First-principles data

| Formula | Space group | Theory | Remark | Resistivity ρ at 300 K [μΩ·cm] |
|---|---|---|---|---|
| A15 Nb3Ir | - | r2SCAN meta-GGA | - | 30.0 |
| BaNi2Al9 | P6/mmm, no. 191 | r2SCAN meta-GGA | - | 25.0 |
| TaPt6Al | P4/mmm, no. 123 | DFT (PBEsol) | doubtful | 33.6 |
| Zr2RuRh | Fm-3m, no. 225 | r2SCAN meta-GGA | - | 29.5 |
| Sc3PtZn2 | P-3m1, no. 164 | r2SCAN meta-GGA | - | 41.0 |
| Rh5InAl4 | P4/mmm | r2SCAN meta-GGA | - | 6.5 |
| BaLu2Ag3 | P4/mmm, no. 123 | DFT (PBEsol) | - | 22.3 |
| rock-salt scandium phosphide | Fm-3m, no. 225 | r2SCAN meta-GGA | - | 15.9 |
| NbIr2 | Cmcm | r2SCAN meta-GGA | - | 37.4 |
| LuGa3Al2 | P-3m1 | DFT (PBEsol) | - | 16.0 |
| MoTa2W3 | P-3m1 | DFT (PBEsol) | - | 3.9 |
| Mg3Ru2 | P4_132, no. 213 | r2SCAN meta-GGA | - | 63.0 |
| LaMg2AuSn | I4mm | r2SCAN meta-GGA | - | 29.0 |
| MgScAg2 | Fm-3m, no. 225 | DFT (PBEsol) | - | 14.0 |
| Sc3TaN4 | P6_3/mmc, no. 194 | DFT (PBEsol) | - | 19.9 |
| Ca2Pt4P3 | I-4m2, no. 119 | PBEsol + spin-orbit coupling | Its bands change steeply within kT of the Fermi level, as in a semimetal, so the values depend strongly on where the functional puts the bands' edges | 400.0 |
| Heusler MgNi2In | - | r2SCAN meta-GGA | - | 6.5 |
| CaYAgIn | F-43m, no. 216 | r2SCAN meta-GGA | - | 31.9 |
| Hf4CN | Cmmm | r2SCAN meta-GGA | - | 23.4 |
| Pt3Pd | Cmmm | DFT (PBEsol) | - | 8.8 |
| ScZnSn | P6_3/mmc, no. 194 | PBEsol + spin-orbit coupling | - | 23.0 |
| Ti4AlAsN2 | P-6m2, no. 187 | r2SCAN meta-GGA | - | 38.6 |
| LaPdGa6 | P4/mmm, no. 123 | r2SCAN meta-GGA | - | 24.0 |